DFT results

Formula & Symmetry & Theory & Result \\
\hline
Al1 Pt2 Sr1 Ti1 & I-4m2 & r2SCAN & G 30.7 GPa; Young's modulus 84.0 GPa; Poisson coefficient 0.37; ρ 9.07 g/cm³; bulk modulus B 105 GPa; universal elastic anisotropy index 0.47 \\
B6 Li1 Si1 & Cmce & r2SCAN & G 150 GPa; Young's modulus 347 GPa \\